Computed values

In3GaAs4 (P-43m); r²SCAN, with independent particles; k (film, λ = 193 nm): 2.68; real part of the film's complex refractive index at 193 nm: 1.20
ceria (CeO2) (Fm-3m), at 300 kelvin; r2SCAN; lattice thermal conductivity κ_L: 14 W/(m K); κ_L (isotopically pure): 14 W/(m K); κ_L at 100 nm grain size: 11 W/(m K); thermal diffusivity α (lattice only): 5.4 mm²/s; C_V per unit volume: 2.56 MJ/(m³ K); anharmonic linewidth/frequency (heat-capacity-weighted, %): 2.2; vs lab value: thermal conductivity = 11.5 W/(m K) (ceramic, 311 K, bulk density 6.20 g/cm3, not fully dense)
Y2MoO5 (Pnma); r²SCAN+U and HSE06; frequency of the most intense IR-active phonon: 360 cm^-1; absolute infrared intensity of the most intense band: 1937 km/mol; sum of IR intensities: 7143 km/mol; largest ω_LO among the polar modes: 686 cm^-1
Ag7AlF12 (P-1); r²SCAN and HSE06; ε(0): 12.9
antifluorite Na2Se, nitrogen-on-selenium substitution (N_Se), under the most favorable growth conditions for the defect; r²SCAN+rVV10 with HSE06 band edges; formation energy (charge +2, Fermi level at VBM): 1.31 eV; formation energy (charge +1, Fermi level at VBM): 1.69 eV; formation energy (charge 0, Fermi level at VBM): 2.56 eV; formation energy (charge -1, Fermi level at VBM): 4.89 eV
Rb3Pb4F12 (Im-3); r2SCAN; electric field gradient (EFG) V_zz at rubidium nuclei: -4.78 ×10²¹ V/m²; quadrupole asymmetry parameter for rubidium: 0.60; magnitude of the Rb quadrupole coupling constant: 15.4 MHz; highest Rb NQR frequency: 8.16 MHz; electric field gradient (EFG) V_zz at lead nuclei: 10.1 ×10²¹ V/m²; quadrupole asymmetry parameter for lead: 0.00
InGa2BAs4 (P-4m2); GFN1-xTB (tight binding); volume: 21.4 Å³ per atom
MoNiRu (P2_1/m); r2SCAN; electronic density of states at the Fermi level N(E_F): 0.77 per eV per atom